First-principles data

compound & space group & case & functional & electronic heat capacity coefficient γ [mJ/(mol K²)] & experiment \\
\hline
LaCoIn4 & Cmcm & - & PBEsol+DMFT & 8.040 & - \\
V₁₂As₃P & Fm-3 & - & PBEsol+DMFT & 20.21 & - \\
Al₂RuTi & P-6m2 & - & PBEsol+DMFT & 5.920 & - \\
MoTi₄ & I4/m & - & PBEsol+DMFT & 23.585 & Ti0.8Mo0.2 (alloy, Im-3m): Sommerfeld coefficient 7.1 mJ/(mol K²) (quenched, nominal composition, low-temperature specific heat) \\
MoHf₇ & P4/mmm & - & PBEsol+DMFT & 32.120 & - \\
epsilon carbide (Fe₃C) & - & -0.75% biaxial strain in the (0001) plane & PBEsol+DMFT & 42.52 & unstrained Fe3C (Pnma): Sommerfeld coefficient 6.24 mJ/(mol K²) \\
Ru₃Zr₃Ge₂Si & P-62m & - & PBEsol+DMFT & 10.665 & - \\
Ga₂CoIr & P4/mmm & - & PBEsol+DMFT & 5.948 & - \\
MoW₅N₆ & P3m1 & -2% biaxial strain in the (0001) plane & PBEsol+DMFT & 18.96 & - \\
MoNbSSe₃ & P3m1 & - & PBEsol+DMFT & 7.962 & - \\
RhNiSi₄ & P4/mmm & - & PBEsol+DMFT & 2.670 & - \\
Au₃Pd₃Mo₂ & Pmmn & - & PBEsol+DMFT & 50.392 & - \\